When amorphous Zn56Ge30W14 oxide is calculated with r2SCAN+rVV10 (remark: a learned potential made the glass), the high-frequency dielectric constant ε∞ is 3.64 and the static dielectric constant ε0 is 11.1.